{"compound": "MgLiBN2", "space_group": "I-4m2", "method": "HSE06", "volume of the conventional unit cell (Z = 2) [Å³]": 125.9}
{"compound": "mercury molybdenum oxide Hg2Mo2O7", "space_group": "P-1", "method": "r2SCAN", "volume of the conventional unit cell [Å³]": 332.4, "number of formula units Z": 2, "volume per atom [Å³]": 15.11}
{"compound": "PbCd2Te3", "space_group": "P3m1", "method": "HSE06", "volume of the conventional unit cell (Z = 2) [Å³]": 468.7}
{"compound": "Cu2Au6In", "space_group": "Immm", "method": "HISS", "volume of the conventional unit cell [Å³]": 301.7, "number of atoms in the cell": 18, "volume per atom [Å³]": 16.76}
{"compound": "intermetallic CaPd3", "space_group": "Pm-3m", "method": "PBE", "volume of the conventional unit cell [Å³]": 70.40, "number of atoms in the cell": 4}
{"compound": "B2 ZnCu", "method": "RPBE", "volume of the conventional unit cell [Å³]": 26.78, "number of atoms in the cell": 2}
{"compound": "AlLiCl2Br2", "space_group": "Cm", "method": "PBE+D3(BJ)", "volume of the conventional unit cell [Å³]": 272.0, "number of formula units Z": 2}
{"compound": "intermetallic Y2In3Al3", "space_group": "Pmmm", "method": "r2SCAN", "volume of the conventional unit cell [Å³]": 174.3, "number of formula units Z": 1}
{"compound": "Al3Cd3Sb3S2O", "space_group": "Cm", "method": "r2SCAN", "volume of the conventional unit cell (Z = 2) [Å³]": 613.3}
{"compound": "cinnabar (mercury sulfide)", "method": "r2SCAN", "volume of the conventional unit cell [Å³]": 152.5, "number of atoms in the cell": 6}
{"compound": "indium aluminum sulfide InAl3S4", "space_group": "P63mc", "method": "PET-MAD-S 1.6+D3(BJ) (machine-learned potential)", "volume of the conventional unit cell [Å³]": 363.2, "number of formula units Z": 2}
{"compound": "Ta3Ti3C4N2", "space_group": "P4mm", "method": "PET-OMAD-S (machine-learned potential)", "volume of the conventional unit cell (Z = 1) [Å³]": 123.4}
{"compound": "chromium iridium oxide CrIr2O7", "space_group": "C2221", "method": "r2SCAN+rVV10", "volume of the conventional unit cell [Å³]": 407.6, "number of formula units Z": 4}
{"compound": "cadmium chloride", "space_group": "P42/mnm", "method": "r2SCAN", "volume of the conventional unit cell (6 atoms) [Å³]": 152.7}
{"compound": "zirconium monosulfide", "space_group": "P4/nmm", "method": "rev-vdW-DF2", "volume of the conventional unit cell [Å³]": 71.48, "number of atoms in the cell": 4}
{"compound": "Hf2CN", "space_group": "R3m", "method": "SevenNet-0 (machine-learned potential)", "volume of the conventional unit cell (hexagonal axes, 12 atoms) [Å³]": 184.9}
{"compound": "RhCo3Ni2Ga6", "space_group": "I4/mmm", "method": "PBEsol", "volume of the conventional unit cell [Å³]": 287.7, "number of atoms in the cell": 24}
{"compound": "InVO4", "space_group": "Cmcm", "method": "AM05", "volume of the conventional unit cell (Z = 4) [Å³]": 329.3}
{"compound": "Be8Se5O3", "space_group": "Cm", "method": "r2SCAN", "volume of the conventional unit cell (Z = 2) [Å³]": 411.9}
{"compound": "lutetium phosphate", "space_group": "P4/nbm", "method": "PBEsol", "volume of the conventional unit cell (12 atoms) [Å³]": 124.0}
{"compound": "2H delafossite copper indium oxide", "method": "PBEsol", "volume of the conventional unit cell (8 atoms) [Å³]": 109.5, "volume per atom [Å³]": 13.69}
{"compound": "ordered Cd0.75Hg0.25S0.5Te0.5", "space_group": "R3m", "method": "r2SCAN", "volume of the conventional unit cell (hexagonal axes, 24 atoms) [Å³]": 724.3}
{"compound": "Hg7MgS4Se4", "space_group": "P3m1", "method": "PET-OMat-S (machine-learned potential)", "volume of the conventional unit cell [Å³]": 453.9, "number of formula units Z": 1}
{"compound": "intermetallic Au2SnBi", "space_group": "Cm", "method": "PET-OMat-S (machine-learned potential)", "volume of the conventional unit cell [Å³]": 803.2, "number of formula units Z": 8}